- Hf$_{2}$ZrGeO$_{8}$ [#38]: MACE-MPA-0 (machine-learned potential) cell volume V 270.5 Å³, number of formula units Z 2
- Ag$_{6}$Ge$_{6}$Sb$_{5}$AsSe$_{18}$ [#1]: r2SCAN cell volume V 916.9 Å³, number of atoms in the cell 36
- Pb$_{2}$SeTe [#129]: LDA cell volume V 244.0 Å³, number of atoms in the cell 8
- NiIr$_{2}$Si$_{6}$ [#71]: PBEsol cell volume V 261.7 Å³, number of atoms in the cell 18
- CeRh$_{3}$ [#221]: rVV10 cell volume V 69.32 Å³, number of formula units Z 1, volume per atom 17.33 Å³
- CsRb2(BF4)F2 [Cm]: r2SCAN cell volume V (20 atoms) 401.2 Å³
- TiWO$_{5}$ [#31]: WC cell volume V (14 atoms) 183.8 Å³, volume per atom 13.13 Å³
- C$_{16}$H$_{32}$CoN$_{6}$O$_{14}$ [#2]: r2SCAN+rVV10 cell volume V 590.0 Å³, number of formula units Z 1
- Ca$_{3}$AuAl$_{3}$Si$_{2}$ [#189]: OFR2 cell volume V (Z = 1) 179.6 Å³
- TiNbC2 [R-3m]: r2SCAN cell volume V (hexagonal axes) 128.5 Å³, number of formula units Z 3
- Tl$_{4}$TiSnF$_{12}$ [#164]: r2SCAN+rVV10 cell volume V (Z = 1) 286.6 Å³, volume per atom 15.92 Å³
- OsN2Br2 [Fmm2]: rev-vdW-DF2 cell volume V (Z = 4) 442.4 Å³, volume per atom 22.12 Å³
- InGa3AlP5 [Imm2]: SevenNet-0 (machine-learned potential) cell volume V 436.8 Å³, number of formula units Z 2, volume per atom 21.84 Å³
- FrNi2Te3 [P-3m1]: r2SCAN+rVV10 cell volume V (Z = 2) 373.1 Å³, volume per atom 31.09 Å³
- BaGe2Sn3 [P6/mmm]: r2SCAN cell volume V 170.3 Å³, number of formula units Z 1
- Ca$_{2}$Pd$_{3}$AuSi$_{4}$ [#21]: PBE cell volume V 362.1 Å³, number of atoms in the cell 20